Within r2SCAN, C15 CaIr2 (Fd-3m) is found to have a conventional cell volume (Z = 8) of 428.8 Å³ and a volume per atom of 17.87 Å³.
Within MACE-MPA-0 (machine-learned potential), rock-salt barium sulphide is found to have a volume of the conventional unit cell (Z = 4) of 270.0 Å³.
SrSnSe3 (Pm-3m) was studied in PBEsol, where its cell volume equals 144.1 Å³ and its number of atoms in the cell equals 5.
Within r2SCAN+rVV10, Bi3Te4 (R-3m) is found to have a conventional cell volume (hexagonal axes) of 723.9 Å³ and a number of atoms in the cell of 21.
Within SevenNet-0 (machine-learned potential), KCuMnN2 (P-4m2) is found to have a cell volume of 72.62 Å³, a number of atoms in the cell of 5 and a volume per atom of 14.52 Å³.
Within LDA, Cr3MnGa2 (P4mm) is found to have a volume of the conventional unit cell (6 atoms) of 69.22 Å³.
Within HSE06, SrGa2Te4 (Cccm) is found to have a volume of the unit cell of 941.9 Å³ and a number of formula units Z of 4.
Ba2CdTeO6 (Fm-3m) was studied in PBEsol, where its volume of the conventional unit cell equals 581.6 Å³ and its number of atoms in the cell equals 40.
Within r2SCAN, HfWO5 (I4mm) is found to have a cell volume V of 268.7 Å³ and a number of atoms in the cell of 14.
Within WC, Ce2CoNiN (P4/mmm) is found to have a unit cell volume (5 atoms) of 84.45 Å³.
Within SevenNet-0 (machine-learned potential), NbMoCo10 (R-3) is found to have a unit cell volume (hexagonal axes) of 420.5 Å³, a number of formula units Z of 3 and a volume per atom of 11.68 Å³.
SrCuSeF (P4/nmm) was studied in HSE06, where its unit cell volume equals 147.4 Å³, its number of formula units Z equals 2 and its volume per atom equals 18.42 Å³.
Rh3Al (I4/mmm) was studied in LDA, where its cell volume V equals 106.3 Å³ and its number of formula units Z equals 2.
V8Pt (I4/mmm) was studied in r2SCAN, where its unit cell volume equals 241.0 Å³, its number of atoms in the cell equals 18 and its volume per atom equals 13.39 Å³.
MnPt2Ni4 (P-1) was studied in PBEsol, where its unit cell volume (Z = 1) equals 85.52 Å³ and its volume per atom equals 12.22 Å³.
Hf3TiP4 (P3m1) was studied in MACE-MPA-0 (machine-learned potential), where its volume of the unit cell equals 138.1 Å³ and its number of formula units Z equals 1.
FeSi-type cobalt monosilicide was studied in PET-OMAD-S (machine-learned potential), where its unit cell volume (Z = 4) equals 84.29 Å³.
Hf2TaS5Te (P3m1) was studied in rVV10, where its conventional cell volume equals 206.9 Å³ and its number of atoms in the cell equals 9.
Li3IrMn2O6 (C2/m) was studied in PBE+U, where its unit cell volume (24 atoms) equals 235.2 Å³.
Within r2SCAN, CsRbH2Se2 (P1) is found to have a unit-cell volume (6 atoms) of 192.4 Å³.
V2NiB2 (Immm) was studied in r2SCAN, where its cell volume V equals 92.70 Å³, its number of atoms in the cell equals 10 and its volume per atom equals 9.270 Å³.
Within revPBE, cubic niobium mononitride is found to have a cell volume of 86.62 Å³ and a number of formula units Z of 4.
Within r2SCAN, Al2SbBi (I-42d) is found to have a unit cell volume of 492.9 Å³ and a number of atoms in the cell of 16.
B4Ge (R-3m) was studied in MACE-MPA-0 (machine-learned potential), where its cell volume V (hexagonal axes, Z = 9) equals 430.6 Å³.